{"compound": "La₂AuAl", "space_group": "P4/mmm, #123", "method": "r²SCAN", "per-atom electron population of the occupied La(5d) states": 2.2, "E_F-referenced center of mass of the occupied La 5d partial DOS [eV]": -2.11, "per-atom electron population of the occupied La(4f) states": 0.2, "E_F-referenced center of mass of the occupied La 4f partial DOS [eV]": -1.52, "per-atom electron population of the occupied Au(5d) states": 9.6, "E_F-referenced center of mass of the occupied Au 5d partial DOS [eV]": -4.84}
{"compound": "C₁₁H₁₄AuCl₄NOS", "space_group": "P-1, #2", "method": "r2SCAN+rVV10", "per-atom electron population of the occupied Cl(3p) states": 5.4, "centroid of the occupied Cl 3p PDOS (E_VBM = 0) [eV]": -1.67}
{"compound": "Na₂TlCrBr₆", "space_group": "R3, #146", "method": "r2SCAN+U+rVV10", "per-atom electron population of the occupied Tl(6s) states": 1.9, "centroid of the occupied Tl 6s PDOS (E_VBM = 0) [eV]": -3.44, "per-atom electron population of the occupied Tl(6p) states": 0.9, "per-atom electron population of the occupied Cr(3d) states": 4.5, "centroid of the occupied Cr 3d PDOS (E_VBM = 0) [eV]": -2.39, "per-atom electron population of the occupied Br(4p) states": 5.5}
{"compound": "La₄ReBr₅", "space_group": "C2/m, #12", "method": "r2SCAN+rVV10", "per-atom electron population of the occupied La(5d) states": 1.9, "E_F-referenced center of mass of the occupied La 5d partial DOS [eV]": -2.84, "per-atom electron population of the occupied La(4f) states": 0.2, "E_F-referenced center of mass of the occupied La 4f partial DOS [eV]": -2.08, "per-atom electron population of the occupied Re(5d) states": 6.1, "E_F-referenced center of mass of the occupied Re 5d partial DOS [eV]": -1.69}
{"compound": "Rb₆MnSe₄", "space_group": "P6₃mc, #186", "method": "r2SCAN+rVV10", "per-atom electron population of the occupied Rb(4p) states": 6.0, "centroid of the occupied Rb 4p PDOS (E_VBM = 0) [eV]": -11.19, "per-atom electron population of the occupied Mn(3d) states": 5.4, "centroid of the occupied Mn 3d PDOS (E_VBM = 0) [eV]": -2.27, "per-atom electron population of the occupied Se(4p) states": 5.3, "centroid of the occupied Se 4p PDOS (E_VBM = 0) [eV]": -1.20}
{"compound": "TiCu2Zn4", "space_group": "Cmmm", "method": "r²SCAN", "per-atom electron population of the occupied Ti(3d) states": 3.1, "E_F-referenced center of mass of the occupied Ti 3d partial DOS [eV]": -1.66, "per-atom electron population of the occupied Cu(3d) states": 9.7, "E_F-referenced center of mass of the occupied Cu 3d partial DOS [eV]": -3.39, "per-atom electron population of the occupied Zn(3d) states": 10, "E_F-referenced center of mass of the occupied Zn 3d partial DOS [eV]": -7.83}
{"compound": "CuN₄H₁₂I₄", "space_group": "C2/m, #12", "method": "r2SCAN+U+rVV10", "per-atom electron population of the occupied Cu(3d) states": 9.3, "centroid of the occupied Cu 3d PDOS (E_VBM = 0) [eV]": -3.71, "per-atom electron population of the occupied N(2p) states": 4.3, "centroid of the occupied N 2p PDOS (E_VBM = 0) [eV]": -6.15, "per-atom electron population of the occupied H(1s) states": 0.5, "centroid of the occupied H 1s PDOS (E_VBM = 0) [eV]": -7.28}
{"compound": "Tl₃OI", "space_group": "P6₃/mmc, #194", "method": "r2SCAN+rVV10", "per-atom electron population of the occupied Tl(6s) states": 1.7, "centroid of the occupied Tl 6s PDOS (E_VBM = 0) [eV]": -4.24, "per-atom electron population of the occupied Tl(6p) states": 0.9, "centroid of the occupied Tl 6p PDOS (E_VBM = 0) [eV]": -3.09, "per-atom electron population of the occupied O(2p) states": 4.9, "centroid of the occupied O 2p PDOS (E_VBM = 0) [eV]": -2.13}